First-principles data

With r2SCAN meta-GGA, we obtain for the (110) surface of Ti5Se4 (space group I4/m) (remark: on (110), next to Ti) a NH3 dissociation barrier relative to the adsorbed molecule at the r2SCAN level of 1.57 eV, a DFT-r2SCAN reaction barrier for NH3 dissociation starting from the free molecule and clean surface of 0.58 eV, an E_FS(NH3 dissociation, adjacent fragments, r²SCAN) of -0.46 eV and an energy of the NH3 dissociation transition state with the r2SCAN functional of 0.58 eV.
With r2SCAN meta-GGA, we obtain for a Sc3Bi2Se(10-10) slab (space group P63/mmc, hexagonal) (remark: on (10−10), N next to Sc, H to Bi and Sc) a NH3 dissociation barrier relative to the adsorbed molecule at the r2SCAN level of 0.74 eV and an energy of the NH3 dissociation transition state with the r2SCAN functional of -0.711 eV.